Computed values

Compound	Space group	Functional	Result	measured
Sr₃Ta₂O₂N₄	I4/mmm, #139	r²SCAN	interband ε2 (0.5 eV) 0.12; interband ε2 (0.75 eV) 0.09; interband ε2 (1 eV) 0.09; interband ε2 (1.25 eV) 0.70; interband ε2 (1.5 eV) 3.6; interband ε2 (2 eV) 2.5	-
chalcopyrite ZnSnAs₂	-	HSE	energy of formation -0.27 eV/atom	formation enthalpy = -58.6 kJ/mol, or -0.152 eV/atom
C6H11NO3S	C2	r²SCAN+rVV10	quadrupole coupling size (S) 44.4 MHz; highest NQR line (S) 23.6 MHz	-
Na3RhF7	Cm	HSE	calculated least direct gap 2.07 eV	-